Calculated properties

When Mg4CaO5 (Immm, No. 71) is calculated with SevenNet-l3i5+D3(BJ) (machine-learned potential), the unit cell volume is 205.3 Å³, the number of formula units Z is 2 and the volume per atom is 10.26 Å³.

We ran r2SCANh on Ag8Zn4MnSc3F28 (Pm, No. 6) and found that its unit cell volume (44 atoms) is 604.6 Å³.

When sodium azide (NaN3) (I4/mcm, No. 140) is calculated with PET-MAD-S 1.6 (machine-learned potential), the unit cell volume (Z = 4) is 200.3 Å³.

We ran DFT (PBEsol) on PbCdTe2 (P-4m2, No. 115) and found that its unit cell volume is 160.5 Å³, its number of atoms in the cell is 4 and its volume per atom is 40.13 Å³.

When zincblende aluminum arsenide is calculated with DFT (PBEsol), the unit cell volume is 183.7 Å³ and the number of formula units Z is 4.

When TiMo2Si6 (C222, No. 21) is calculated with DFT (PBEsol), the unit cell volume (18 atoms) is 241.1 Å³.

When RuPdGa2 (Fm-3m, No. 225) is calculated with DFT (r2SCAN), the unit cell volume (Z = 4) is 221.9 Å³.

We ran DFT (PBEsol) on RuRh3Ni2 (C2/m) and found that its unit cell volume (12 atoms) is 150.8 Å³ and its volume per atom is 12.57 Å³.

We ran r2SCAN+rVV10 on SmDyNBrCl2 (C2/m, No. 12) and found that its unit cell volume (24 atoms) is 563.5 Å³.

When Mn2CoSn (Imm2, No. 44) is calculated with DFT (r2SCAN), the unit cell volume is 120.6 Å³ and the number of atoms in the cell is 8.

We ran DFT (r2SCAN) on zirconium fluoride (ZrF4) (I4/mmm, No. 139) and found that its unit cell volume is 135.4 Å³ and its number of atoms in the cell is 10.

We ran MS2 on Ba2SnTiO6 (P4/mmm, No. 123) and found that its unit cell volume is 134.0 Å³, its number of atoms in the cell is 10 and its volume per atom is 13.40 Å³.

We ran DFT (PBEsol) on RbKSeS (P3m1, No. 156) and found that its unit cell volume (4 atoms) is 132.8 Å³.

We ran DFT (r2SCAN) on BaHfP2 (P4/nmm, No. 129) and found that its unit cell volume is 226.1 Å³, its number of atoms in the cell is 8 and its volume per atom is 28.26 Å³.

We ran r2SCAN+U on Gd3U2O10 (Cm, No. 8) and found that its unit cell volume is 389.4 Å³ and its number of atoms in the cell is 30.

We ran hybrid DFT (HSE06) on AgBiTeSe (R3m) and found that its unit cell volume (hexagonal axes, Z = 3) is 325.8 Å³ and its volume per atom is 27.15 Å³.

We ran LDA+U on AgSe2O5 (C2/c, No. 15) and found that its unit cell volume (Z = 4) is 412.7 Å³ and its volume per atom is 12.90 Å³.

When VWIr2 (Cmmm, No. 65) is calculated with DFT (r2SCAN), the unit cell volume (Z = 2) is 114.6 Å³.

We ran DFT (PBE) on BaSrSnTiO6 (Pmm2) and found that its unit cell volume (10 atoms) is 135.6 Å³.

We ran DFT (r2SCAN) on CaMgO6 (C2, No. 5) and found that its unit cell volume (16 atoms) is 170.2 Å³.

When KCrO2 (P63/mmc) is calculated with r2SCAN+rVV10, the unit cell volume (8 atoms) is 94.32 Å³.

We ran DFT (PBEsol) on orthorhombic copper germanium selenide and found that its unit cell volume (Z = 2) is 254.6 Å³.

When carbon dioxide (CO2) (C2/c, No. 15) is calculated with DFT (PBE), the unit cell volume (24 atoms) is 190.7 Å³ and the volume per atom is 7.948 Å³.

We ran DFT (PBEsol) on tellurium (Te) (Pm-3m, No. 221) and found that its unit cell volume is 31.30 Å³ and its number of atoms in the cell is 1.

When Hg2ZnS3 (P3m1, No. 156) is calculated with Stillinger-Weber (force field), the unit cell volume (Z = 1) is 139.2 Å³.

When InGaN2 (P-6m2, No. 187) is calculated with DFT (PBEsol), the unit cell volume is 52.41 Å³ and the number of atoms in the cell is 4.

We ran DFT (PBEsol) on Na2LiSb (P63mc, No. 186) and found that its unit cell volume is 206.1 Å³ and its number of atoms in the cell is 8.

When Sb2GaP2As (Cm, No. 8) is calculated with AM05, the unit cell volume (24 atoms) is 674.2 Å³.

We ran PET-OMat-S (machine-learned potential) on Ru5Co2 (R-3m, No. 166) and found that its unit cell volume (hexagonal axes) is 276.1 Å³, its number of formula units Z is 3 and its volume per atom is 13.15 Å³.

When Ca2YAg (P4mm) is calculated with DFT (PBEsol), the unit cell volume is 123.2 Å³ and the number of formula units Z is 1.

We ran DFT (r2SCAN) on Ti2WRh (P4/mmm, No. 123) and found that its unit cell volume is 61.01 Å³ and its number of formula units Z is 1.

We ran DFT (LDA) on SrAgCuSi (R3m) and found that its unit cell volume (hexagonal axes, 12 atoms) is 242.4 Å³ and its volume per atom is 20.20 Å³.